| compound | space group | experiment | theory | r2SCAN superconducting transition temperature from isotropic Eliashberg theory [K] |
|---|---|---|---|---|
| Sc<sub>6</sub>GeS<sub>3</sub> | C2/m, No. 12 | - | isotropic Eliashberg theory in r2SCAN | 0.0 |
| AlAgPd<sub>2</sub> | P4/mmm, No. 123 | - | isotropic Eliashberg theory in r2SCAN | 0.0 |
| MnP-type palladium monosilicide | Pnma, No. 62 | superconducting temperature = 0.93 K (B31) | isotropic Eliashberg theory in r2SCAN | 0.1 |
| V2Cr2SiB6 | Cmmm | - | isotropic Eliashberg theory in r2SCAN | 0.0 |
| Au<sub>2</sub>Th | P6/mmm, No. 191 | - | isotropic Eliashberg theory in r2SCAN | 0.0 |